We ran r2SCAN on Sr2Fe(CN)2 (I4/mmm) and found that its unit cell volume (Z = 2) is 237.6 Å³.
When Ca5Ag2Au2 (Cmce) is calculated with r2SCAN, the unit cell volume (36 atoms) is 981.4 Å³ and the volume per atom is 27.26 Å³.
We ran PBEsol on Ba2AgB2S6 (C2/m) and found that its unit cell volume (Z = 2) is 489.8 Å³.
We ran PBEsol on chalcopyrite CuTlSe2 and found that its unit cell volume (16 atoms) is 402.8 Å³.
We ran r2SCAN on RaBaCuSi (Pmmn) and found that its unit cell volume is 256.4 Å³ and its number of formula units Z is 2.
When NpRhIn5 (P4/mmm) is calculated with r2SCAN, the unit cell volume (Z = 1) is 162.2 Å³ and the volume per atom is 23.17 Å³.
We ran r2SCAN on U2Fe2Sn (P4/mbm) and found that its unit cell volume (Z = 2) is 174.5 Å³ and its volume per atom is 17.45 Å³.
We ran PBEsol on Pb3Cu2O5 (Immm) and found that its unit cell volume is 285.2 Å³, its number of formula units Z is 2 and its volume per atom is 14.26 Å³.
We ran r²SCAN+U on AlCrO3 (R3c) and found that its unit cell volume (hexagonal axes, Z = 6) is 274.2 Å³.
We ran PBEsol on Ca2CdSb2 (Pnma) and found that its unit cell volume (20 atoms) is 569.6 Å³ and its volume per atom is 28.48 Å³.
We ran HSE06 on LiAgSr2As2 (P-4m2) and found that its unit cell volume (6 atoms) is 144.4 Å³ and its volume per atom is 24.07 Å³.
When YPdAs (Pnma) is calculated with SevenNet-l3i5 (machine-learned potential), the unit cell volume (12 atoms) is 234.5 Å³ and the volume per atom is 19.54 Å³.
When Na2InGaTe4 (I-4) is calculated with PET-OMAD-S (machine-learned potential), the unit cell volume (16 atoms) is 564.1 Å³ and the volume per atom is 35.26 Å³.
We ran r2SCAN on Sn3Ge7C6 (R3m) and found that its unit cell volume (hexagonal axes) is 776.4 Å³ and its number of formula units Z is 3.
When CrF3 (Im-3) is calculated with r²SCAN+U, the unit cell volume (32 atoms) is 397.8 Å³ and the volume per atom is 12.43 Å³.
When Hf2CuZn (Fm-3m) is calculated with r2SCAN, the unit cell volume (Z = 4) is 276.6 Å³.
We ran r²SCAN+D3(BJ) on SnSi2P3 (P1) and found that its unit cell volume is 268.1 Å³ and its number of atoms in the cell is 12.
When IrRh2Zn (I-4m2) is calculated with LDA, the unit cell volume is 106.4 Å³ and the number of atoms in the cell is 8.
When AgIn3Sb2Te2 (P-4m2) is calculated with r²SCAN+rVV10, the unit cell volume is 272.6 Å³ and the number of formula units Z is 1.
When MnFe2CoNi6 (P2_1/m) is calculated with MEAM (force field), the unit cell volume is 226.7 Å³, the number of formula units Z is 2 and the volume per atom is 11.33 Å³.
We ran r2SCAN on TiTaGeSi3 (C2) and found that its unit cell volume (Z = 2) is 175.4 Å³ and its volume per atom is 14.62 Å³.
When Ba3CaO4 (Cmmm) is calculated with HSE06, the unit cell volume is 309.3 Å³ and the number of formula units Z is 2.
We ran PBE on Mg2TiSnO6 (R3) and found that its unit cell volume (hexagonal axes, 30 atoms) is 334.0 Å³.
When CsCaHfNbO6 (F-43m) is calculated with MACE-MPA-0 (machine-learned potential), the unit cell volume is 568.2 Å³, the number of formula units Z is 4 and the volume per atom is 14.21 Å³.